Simulation summary

HSE06 hybrid DFT gives Ba2ZrO2Se2 (space group I4/mmm) a unit cell volume (14 atoms) of 313.3 Å³.
LAK gives InAl4P5 (space group I-4) a unit cell volume of 435.8 Å³ and a number of formula units Z of 2.
GGA-PBEsol predicts that YFeO3 (space group P63/mmc) (remark: not the ground state) has a unit cell volume (10 atoms) of 122.0 Å³ and a volume per atom of 12.20 Å³.
r2SCAN meta-GGA gives K2Nb6P3S6 (space group Pmc21) a unit cell volume (Z = 2) of 666.4 Å³.